Calculated properties

With SevenNet-0 (machine-learned potential), we obtain for Ti5CN4 (space group Immm) a volume of the conventional unit cell of 194.2 Å³, a number of atoms in the cell of 20 and a volume per atom of 9.712 Å³.

Calculations on La5Zn2Si (space group I4/mcm) with r2SCAN yield a volume of the conventional unit cell (32 atoms) of 912.6 Å³.

Calculations on Hf3Sn2Se8 (space group R-3m) with r2SCAN+rVV10 yield a volume of the conventional unit cell (hexagonal axes, Z = 3) of 1106 Å³.

Calculations on sodium oxide (space group R-3m) with HSE06 yield a volume of the conventional unit cell (hexagonal axes) of 309.7 Å³, a number of atoms in the cell of 18 and a volume per atom of 17.20 Å³.

With PBEsol, we obtain for rock-salt TiC (space group Fm-3m) a volume of the conventional unit cell (Z = 4) of 79.40 Å³ and a volume per atom of 9.925 Å³.

With LDA, we obtain for GeSi2 (space group C2/m) a volume of the conventional unit cell of 242.9 Å³, a number of formula units Z of 4 and a volume per atom of 20.24 Å³.

Calculations on ordered Sn0.75Ge0.25S (space group Pm) with r2SCAN+rVV10 yield a volume of the conventional unit cell (8 atoms) of 189.8 Å³.

With PET-OMAD-S (machine-learned potential), we obtain for nickeline (nickel arsenide) a volume of the conventional unit cell of 55.88 Å³ and a number of atoms in the cell of 4.

With PBEsol, we obtain for the silver thallium gallium fluoride AgTl2GaF6 (space group P-3m1) a volume of the conventional unit cell of 184.5 Å³ and a number of atoms in the cell of 10.

With r2SCAN+rVV10, we obtain for TiTl2I2Br4 (space group I4/mmm) a volume of the conventional unit cell (18 atoms) of 581.9 Å³ and a volume per atom of 32.33 Å³.

With r2SCANh, we obtain for the sodium lithium sulfide NaLiS (space group P2_13) a volume of the conventional unit cell (12 atoms) of 244.4 Å³ and a volume per atom of 20.37 Å³.

With r2SCAN, we obtain for the tin germanide Sn3Ge5 (space group Pm) a volume of the conventional unit cell of 220.0 Å³ and a number of formula units Z of 1.

With r2SCAN+rVV10, we obtain for SrSO4 (space group P21/c) a volume of the conventional unit cell of 313.0 Å³, a number of formula units Z of 4 and a volume per atom of 13.04 Å³.

With r2SCAN, we obtain for the potassium zirconium nitride KZr2N3 (space group P-3m1) a volume of the conventional unit cell (6 atoms) of 85.50 Å³.

With r2SCAN, we obtain for YScPd2Ga2 intermetallic (space group P-3m1) a volume of the conventional unit cell (6 atoms) of 111.8 Å³ and a volume per atom of 18.63 Å³.

Calculations on VWMoPd intermetallic (space group P4/nmm) with r2SCAN yield a volume of the conventional unit cell of 119.7 Å³, a number of atoms in the cell of 8 and a volume per atom of 14.96 Å³.